First-principles data

compound	space group	functional	E_hull [meV/atom]	total DOS at the Fermi energy [per eV per atom]	band-structure Sommerfeld coefficient γ_band [mJ/(mol K²)]	D_calc [g cm⁻³]	DFT+SOC formation energy [eV per atom]
FrKPo4	P4/mmm	r2SCAN+rVV10	46	0.32	4.56	6.78	-0.567